- Pb2Pa2O7 (Cmmm), interstitial H: the study of a defect in HSE06 (with r2SCAN's lattice and size correction) donor level below the CBM (HSE06) 0.50 eV, acceptor transition level of the defect above the valence band maximum (HSE06) 2.69 eV, deepest defect energy level above the VBM or below the CBM, whichever is closer (DFT-HSE06) 0.50 eV, formation energy of interstitial H⁺ at the valence band maximum (HSE06, relative to H2 gas) -1.29 eV